First-principles data

r2SCAN+rVV10 with HSE06 band edges run on AgAlSe₂(110) [I-42d]/AgInS₂(110) [I-42d] heterointerface, coincidence cell 2 (remark: not checked against measurements) finished: VBO (AgAlSe₂ relative to AgInS₂) = -0.01 eV, CBO (AgAlSe₂ relative to AgInS₂) = 0.85 eV
r2SCAN meta-GGA run on Mn₂CrSi (space group Fm-3m) finished: average net Bader charge per Mn atom = 0.27 e, average net Bader charge per Cr atom = 0.39 e, average net Bader charge per Si atom = -0.93 e
r2SCAN meta-GGA run on Cs₄TeO₅ (space group I4) finished: electron effective mass m* = 0.56 m_e
r2SCAN meta-GGA run on CaBiO₃ (space group R3) finished: compression modulus = 104 GPa